r²SCAN+U run on orthorhombic AgNiAuO4 (Imma, No. 74) finished: states at the Fermi level per eV per atom of its element (Ag 4d) = 0.30, states at the Fermi level per eV per atom of its element (Ni 3d) = 0.27, states at the Fermi level per eV per atom of its element (Au 5d) = 0.44, states at the Fermi level per eV per atom of its element (O 2p) = 0.39